Simulation summary

[r2SCAN with HSE06 band edges] hafnium oxide (Pca2₁), iron interstitial (Feᵢ), optimal growth conditions for forming the defect (remark: further charges may be stable): E_f(q = +4, E_F = E_VBM) = -5.34 eV, E_f(q = +3, E_F = E_VBM) = -4.40 eV, E_f(q = +2, E_F = E_VBM) = -2.36 eV, E_f(q = +1, E_F = E_VBM) = 0.65 eV, E_f(q = 0, E_F = E_VBM) = 4.92 eV, E_f(q = -1, E_F = E_VBM) = 9.33 eV
[r2SCAN with HSE06 band edges] ordered Ga₀.₅Al₀.₅N (I-42d), magnesium substituting for aluminum (Mg_{Al}), optimal growth conditions for forming the defect (remark: further charges may be stable): defect formation energy at mid-gap = 1.03 eV
[r2SCAN+rVV10] ordered CdTe₀.₅Se₀.₅ (I-42d), evaluated at temperature T = 300 K: percentage ratio of third-order to harmonic forces under classical thermal sampling = 24, Γ_4ph as a percentage of Γ_total for heat-carrying phonons = 28, coherence contribution to lattice thermal conductivity in percent = 3
[r²SCAN] cadmium oxide (P6₃/mmc): principal component of the electric field gradient at the cadmium site = 2.09 ×10²¹ V/m², Cd-site field-gradient asymmetry parameter = 0.00, principal component of the electric field gradient at the oxygen site = -0.58 ×10²¹ V/m², O-site field-gradient asymmetry parameter = 0.00, O NQCC (absolute value) = 0.360 MHz, highest ν_NQR(O) = 0.108 MHz
[r2SCAN+rVV10 with HSE06 band edges] NiAl (111) contact to Sr₂GeSe₄ (100) (remark: this method failed a lab check: a barrier's change between two metals on one substrate): n-type barrier height = 0.343 eV, p-type barrier height = 2.29 eV
[r²SCAN] Sc2Pd9Au (P4/mmm): stiffness coefficient c11 = 200 GPa, stiffness coefficient c12 = 151 GPa, stiffness coefficient c13 = 141 GPa, stiffness coefficient c33 = 207 GPa, stiffness coefficient c44 = 75.9 GPa, stiffness coefficient c66 = 88.2 GPa
[r²SCAN] Ni₅PdP₂ (Immm): number of electrons in occupied 3d states per Ni atom = 8.8, band center ε_3d − E_F of occupied Ni states = -2.25 eV, number of electrons in occupied 4d states per Pd atom = 9.3, band center ε_4d − E_F of occupied Pd states = -2.82 eV, number of electrons in occupied 3p states per P atom = 3.7, band center ε_3p − E_F of occupied P states = -5.86 eV
[r2SCAN+rVV10] Ni₃Sn₄ (20-1)/LaCu₂ (10-11) junction: work of separation W_sep = 2.40 J/m2, minimum interfacial distance = 2.45 angstrom, ΔΦ (Ni₃Sn₄ relative to LaCu₂) = 1.29 eV